At the r²SCAN+rVV10 level, B2S3 (#14) shows a mass density of 1.99 g/cm³, a formation energy ΔE_cp relative to the most competing phases of -14 meV per atom and a cohesive energy (E_coh) of 4.85 eV/atom. In experiments on it, the density is 1.93 g/cm³ (monoclinic). In experiments on B2S3 (phase not stated), the cohesive energy is 4.4 eV per atom (heats of formation). According to r²SCAN+rVV10, α-Cl2Hg3S2 has a mass density of 6.85 g/cm³, a formation energy ΔE_cp relative to the most competing phases of -62 meV per atom and a cohesive energy (E_coh) of 2.13 eV/atom. In the lab, it shows a density of 6.845 g/cm³ (corderoite, calculated from X-ray cell). According to r2SCAN, AcBC2N2 (#2) has a mass density of 5.12 g/cm³, a formation energy ΔE_cp relative to the most competing phases of 368 meV per atom and a cohesive energy (E_coh) of 6.38 eV/atom. According to r²SCAN+rVV10, Tl2InBSe6 (P1) has a mass density of 6.19 g/cm³, a formation energy ΔE_cp relative to the most competing phases of 59 meV per atom and a cohesive energy (E_coh) of 3.34 eV/atom. According to PBEsol, RuMo2Se4 (P-1) has a mass density of 6.97 g/cm³. At the r2SCAN level, Au2InNa (#225) shows a mass density of 11.36 g/cm³, a formation energy ΔE_cp relative to the most competing phases of 68 meV per atom, a cohesive energy (E_coh) of 2.88 eV/atom and a total DOS at the Fermi energy of 0.29 per eV per atom. According to r2SCAN, Cd2OsY6 (#71) has a mass density of 6.25 g/cm³, a formation energy ΔE_cp relative to the most competing phases of 58 meV per atom, a cohesive energy (E_coh) of 4.12 eV/atom and a total DOS at the Fermi energy of 1.01 per eV per atom. According to r2SCAN, TaTc2Ge (Fm-3m) has a mass density of 12.50 g/cm³, a cohesive energy (E_coh) of 6.45 eV/atom and a total DOS at the Fermi energy of 0.517 per eV per atom. According to r2SCAN, CsPdRb (#62) has a mass density of 4.31 g/cm³, a formation energy ΔE_cp relative to the most competing phases of 96 meV per atom and a cohesive energy (E_coh) of 1.78 eV/atom. At the r²SCAN+rVV10 level, AgBr6Li2Y (#5) shows a mass density of 4.32 g/cm³, a formation energy ΔE_cp relative to the most competing phases of 12 meV per atom and a cohesive energy (E_coh) of 3.59 eV/atom. At the r2SCAN level, BaP3Zn3 (#223) shows a mass density of 4.72 g/cm³, a formation energy ΔE_cp relative to the most competing phases of 58 meV per atom, a cohesive energy (E_coh) of 3.00 eV/atom and a total DOS at the Fermi energy of 0.15 per eV per atom. At the r2SCAN level, IrLiS2 (#164) shows a mass density of 6.88 g/cm³ and a cohesive energy (E_coh) of 4.54 eV/atom.